AlYbB4 (space group #65)
functional: r²SCAN
reflectance (450 nm): 38 %
reflectance (550 nm): 45 %
reflectance (633 nm): 49 %
reflectance (650 nm): 50 %

CuCo2Ge (space group #139)
functional: r²SCAN
reflectance (450 nm): 48 %
reflectance (550 nm): 52 %
reflectance (633 nm): 55 %
reflectance (650 nm): 56 %

ZnPt2TiCa (space group #119)
functional: r²SCAN
reflectance (450 nm): 48 %
reflectance (550 nm): 44 %
reflectance (633 nm): 46 %
reflectance (650 nm): 46 %

WC-type MoC
functional: r²SCAN
reflectance (450 nm): 55 %
reflectance (550 nm): 49 %
reflectance (633 nm): 47 %
reflectance (650 nm): 47 %

Au2RhLa (space group #15)
functional: r²SCAN
reflectance (450 nm): 48 %
reflectance (550 nm): 50 %
reflectance (633 nm): 48 %
reflectance (650 nm): 48 %

Mn4TaZr (space group #160)
functional: r²SCAN
reflectance (450 nm): 53 %
reflectance (550 nm): 54 %
reflectance (633 nm): 56 %
reflectance (650 nm): 55 %

Sn4Pd6La (space group #187)
functional: r²SCAN
reflectance (450 nm): 46 %
reflectance (550 nm): 52 %
reflectance (633 nm): 52 %
reflectance (650 nm): 51 %

MgYO (space group #64)
functional: r²SCAN
reflectance (450 nm): 70 %
reflectance (550 nm): 70 %
reflectance (633 nm): 71 %
reflectance (650 nm): 71 %

CrB-type CoTh
functional: r²SCAN
reflectance (450 nm): 59 %
reflectance (550 nm): 61 %
reflectance (633 nm): 61 %
reflectance (650 nm): 61 %

La2Pt2SbP (space group P3m1)
functional: r²SCAN
reflectance (450 nm): 40 %
reflectance (550 nm): 40 %
reflectance (633 nm): 42 %
reflectance (650 nm): 42 %

Zn5Au2Ni (space group #139)
functional: r²SCAN
reflectance (450 nm): 59 %
reflectance (550 nm): 55 %
reflectance (633 nm): 56 %
reflectance (650 nm): 59 %

AgCu4Y5 (space group #123)
functional: r²SCAN
reflectance (450 nm): 35 %
reflectance (550 nm): 38 %
reflectance (633 nm): 49 %
reflectance (650 nm): 54 %

Pt3Si (space group #127)
functional: r²SCAN
reflectance (450 nm): 51 %
reflectance (550 nm): 56 %
reflectance (633 nm): 58 %
reflectance (650 nm): 58 %

AlInMgY (space group #47)
functional: r²SCAN
reflectance (450 nm): 65 %
reflectance (550 nm): 64 %
reflectance (633 nm): 61 %
reflectance (650 nm): 60 %

Zn3Rh2Ba (space group #191)
functional: r²SCAN
reflectance (450 nm): 49 %
reflectance (550 nm): 45 %
reflectance (633 nm): 49 %
reflectance (650 nm): 49 %

TiV2 (space group P63/mmc)
functional: r²SCAN
reflectance (450 nm): 56 %
reflectance (550 nm): 62 %
reflectance (633 nm): 63 %
reflectance (650 nm): 64 %

PtSc2Si (space group #11)
functional: r²SCAN
reflectance (450 nm): 43 %
reflectance (550 nm): 52 %
reflectance (633 nm): 55 %
reflectance (650 nm): 56 %

AlAgCu (space group #107)
functional: r²SCAN
reflectance (450 nm): 56 %
reflectance (550 nm): 55 %
reflectance (633 nm): 66 %
reflectance (650 nm): 69 %

SrCa3Ni (space group Pm-3m)
functional: r²SCAN
reflectance (450 nm): 60 %
reflectance (550 nm): 53 %
reflectance (633 nm): 61 %
reflectance (650 nm): 61 %

BiZn2Pd6 (space group #12)
functional: r²SCAN
reflectance (450 nm): 55 %
reflectance (550 nm): 61 %
reflectance (633 nm): 66 %
reflectance (650 nm): 66 %

Rh2CrSn (space group P4/mmm)
functional: r²SCAN
reflectance (450 nm): 49 %
reflectance (550 nm): 54 %
reflectance (633 nm): 57 %
reflectance (650 nm): 57 %

ordered Bi2Te2.5Se0.5 (space group #12)
functional: r²SCAN+rVV10
reflectance (450 nm): 60 %
reflectance (550 nm): 54 %
reflectance (633 nm): 56 %
reflectance (650 nm): 56 %

Sr2Pd2Ag (space group Immm)
functional: r²SCAN
reflectance (450 nm): 43 %
reflectance (550 nm): 44 %
reflectance (633 nm): 46 %
reflectance (650 nm): 47 %

GaAg5Ca6 (space group #65)
functional: r²SCAN
reflectance (450 nm): 43 %
reflectance (550 nm): 60 %
reflectance (633 nm): 70 %
reflectance (650 nm): 71 %